DFT results

GGA-PBEsol gives monoclinic Y2ScInN4 (yttrium scandium indium nitride) (P2/m, no. 10) ((001) in-plane biaxial strain of -2.4%) (remark: doubtful) an ε_s of 52.1.
r2SCAN+rVV10 predicts that orthorhombic BiSeCl (Pnma, no. 62) has a ΔE_f of -0.75 eV/atom.
PET-MAD-S 1.6 (machine-learned potential) gives In7GaP4As4 (Pmm2) (+0.8% biaxial strain in the (001) plane) an E(ε) − E(0) of 0.834 meV atom⁻¹ and an average in-plane stress (tensile positive) of 0.630 GPa.
r2SCAN, for one domain at 0 K gives hexagonal NaSrBrCl2 (P63mc, no. 186) an absolute value of the piezoelectric charge constant d_33 along the c axis of 68.4 pC/N.